[optB86b-vdW] BrCl2InRb2 (#71): unit cell volume (Z = 2) = 426.7 Å³, volume per atom = 35.56 Å³